Calculated properties

Compound & Symmetry & Case & Functional & Grain-interior phonon thermal conductivity parallel to a at 100 nm grain size [W/m·K] & Intragranular κ_lat along the b axis (grain size 100 nm) [W/m·K] & κ_L ∥ c (within one 100 nm grain) [W/m·K] \\
\hline
TiFe3Bi3BaO12 & #146 & at 300 K & r2SCAN+U & 1.6 & 1.6 & 1.4 \\
Ca3B2N4 & Pnnm & at 300 K & DFT (r2SCAN) & 1.4 & 1.4 & 1.5 \\
Sc2Te3 (scandium sesquitelluride) & #12 & at 300 K & r2SCAN+rVV10 & 2.7 & 2.3 & 2.0 \\
Nd2Be2SiO7 & P-421m & at 300 K & DFT (r2SCAN) & 5.1 & 5.1 & 4.0 \\
NaCuO2 & C2/m & at 300 K & DFT (r2SCAN) & 4.2 & 31 & 5.0 \\
UY6O12 & #148 & at 300 K & DFT (r2SCAN) & 3.0 & 3.0 & 3.7 \\
SnZrNi2O6 & #146 & at 600 K & r2SCAN+U & 4.1 & 4.1 & 4.3 \\
ScBa2HO3 & #107 & at 300 K & DFT (r2SCAN) & 3.9 & 3.9 & 1.6 \\
BiLaO3 & #161 & at 300 K & DFT (r2SCAN) & 2.2 & 2.2 & 1.8 \\
NiNa2O2 & #36 & at 300 K & r2SCAN+U & 18 & 3.4 & 3.0 \\
Sr6YRhB6O18 & #148 & at 300 K & DFT (r2SCAN) & 1.7 & 1.7 & 1.9 \\
Zn2AlAsO6 & C2/c & at 300 K & DFT (r2SCAN) & 3.9 & 5.7 & 7.2 \\